Crystal & Symmetry & Method & Result \\
\hline
FeNiRuGe & F-43m & DFT-r2SCAN & orbital-resolved DOS at EF for Fe 3d (eV⁻¹ per Fe atom) 1.31; orbital-resolved DOS at EF for Ni 3d (eV⁻¹ per Ni atom) 1.58; orbital-resolved DOS at EF for Ru 4d (eV⁻¹ per Ru atom) 1.23; orbital-resolved DOS at EF for Ge 4s (eV⁻¹ per Ge atom) 0.032; orbital-resolved DOS at EF for Ge 4p (eV⁻¹ per Ge atom) 0.36 \\
Y-Au-Zn compound YAu3Zn2 & P63/mmc, no. 194 & DFT-r2SCAN & orbital-resolved DOS at EF for Y 4d (eV⁻¹ per Y atom) 0.69; orbital-resolved DOS at EF for Au 5d (eV⁻¹ per Au atom) 0.065; orbital-resolved DOS at EF for Zn 3d (eV⁻¹ per Zn atom) 0.006 \\
Zr2CoP & P21/m & DFT-r2SCAN & orbital-resolved DOS at EF for Zr 4d (eV⁻¹ per Zr atom) 0.74; orbital-resolved DOS at EF for Co 3d (eV⁻¹ per Co atom) 0.74; orbital-resolved DOS at EF for P 3p (eV⁻¹ per P atom) 0.15 \\
scandium zirconium oxide (Sc2ZrO) & Cmmm, no. 65 & DFT-r2SCAN & orbital-resolved DOS at EF for Sc 3d (eV⁻¹ per Sc atom) 0.85; orbital-resolved DOS at EF for Zr 4d (eV⁻¹ per Zr atom) 0.91; orbital-resolved DOS at EF for O 2p (eV⁻¹ per O atom) 0.046 \\